{"compound": "IrNi₂Ta₂", "space_group": "P4/mbm", "method": "r2SCAN", "ε2^inter(0.5 eV)": 29, "ε2^inter(0.75 eV)": 26, "ε2^inter(1 eV)": 29, "ε2^inter(1.25 eV)": 30, "ε2^inter(1.5 eV)": 28, "ε2^inter(2 eV)": 19}
{"compound": "Cu₅Mg", "space_group": "Cmmm", "method": "r2SCAN", "ε2^inter(0.5 eV)": 58, "ε2^inter(0.75 eV)": 14, "ε2^inter(1 eV)": 6.1, "ε2^inter(1.25 eV)": 4.4, "ε2^inter(1.5 eV)": 3.2, "ε2^inter(2 eV)": 3.9}
{"compound": "AlBaGa", "space_group": "C2", "method": "r2SCAN", "ε2^inter(0.5 eV)": 16, "ε2^inter(0.75 eV)": 18, "ε2^inter(1 eV)": 18, "ε2^inter(1.25 eV)": 15, "ε2^inter(1.5 eV)": 15, "ε2^inter(2 eV)": 17}
{"compound": "AuInSn", "space_group": "Pnma", "method": "r2SCAN", "ε2^inter(0.5 eV)": 69, "ε2^inter(0.75 eV)": 55, "ε2^inter(1 eV)": 36, "ε2^inter(1.25 eV)": 32, "ε2^inter(1.5 eV)": 40, "ε2^inter(2 eV)": 32}
{"compound": "AlCoTiZn", "space_group": "F-43m", "method": "r2SCAN", "ε2^inter(3 eV)": 18, "ε2^inter(5 eV)": 9.4}
{"compound": "TiMoP", "space_group": "P-62m", "method": "r2SCAN", "ε2^inter(3 eV)": 24, "ε2^inter(5 eV)": 7.5}
{"compound": "RbSb₅V₃", "space_group": "P6/mmm", "method": "r2SCAN+rVV10", "ε2^inter(3 eV)": 11, "ε2^inter(5 eV)": 10}
{"compound": "Hf2CoB2", "space_group": "Cmmm", "method": "r2SCAN", "ε2^inter(3 eV)": 15, "ε2^inter(5 eV)": 9.6}
{"compound": "In₅Te", "space_group": "Cmmm", "method": "r2SCAN", "ε2^inter(3 eV)": 10, "ε2^inter(5 eV)": 2.5}
{"compound": "Nb₄Si₅Ta₂", "space_group": "Ibam", "method": "r2SCAN", "ε2^inter(3 eV)": 18, "ε2^inter(5 eV)": 11}
{"compound": "AgAu₃La₂Si₄", "space_group": "P-4m2", "method": "r2SCAN", "ε2^inter(0.5 eV)": 37, "ε2^inter(0.75 eV)": 33, "ε2^inter(1 eV)": 32, "ε2^inter(1.25 eV)": 21, "ε2^inter(1.5 eV)": 17, "ε2^inter(2 eV)": 19}
{"compound": "TiVZr₂", "space_group": "Fm-3m", "method": "r2SCAN", "ε2^inter(3 eV)": 17, "ε2^inter(5 eV)": 9.4}
{"compound": "Au₂Er₂Sn", "space_group": "P4₂/mnm", "method": "r2SCAN", "ε2^inter(0.5 eV)": 65, "ε2^inter(0.75 eV)": 53, "ε2^inter(1 eV)": 47, "ε2^inter(1.25 eV)": 34, "ε2^inter(1.5 eV)": 28, "ε2^inter(2 eV)": 24}
{"compound": "As₂Ba₂Pd", "space_group": "C2/m", "method": "r2SCAN+rVV10", "ε2^inter(3 eV)": 8.5, "ε2^inter(5 eV)": 6.9}
{"compound": "AuGePd₆Sr₂", "space_group": "C2/m", "method": "r2SCAN", "ε2^inter(3 eV)": 10, "ε2^inter(5 eV)": 4.1}
{"compound": "As₂NbSc", "space_group": "R3m", "method": "r2SCAN", "ε2^inter(0.5 eV)": 10, "ε2^inter(0.75 eV)": 8.3, "ε2^inter(1 eV)": 16, "ε2^inter(1.25 eV)": 30, "ε2^inter(1.5 eV)": 25, "ε2^inter(2 eV)": 17}